Simulation summary

- orthorhombic Ag<sub>3</sub>SbS<sub>4</sub> (Pmn2<sub>1</sub>), bands: hse06, direction: fastest, kelvin: 300, field: 20, length: 50, mass: 0.26: ensemble Monte Carlo (on r2SCAN's valleys corrected by HSE06, with an input set by hand) (remark: with an input chosen by hand) MC-simulated electron mobility μ<sub>n</sub> along the applied field 330 cm²/(V s)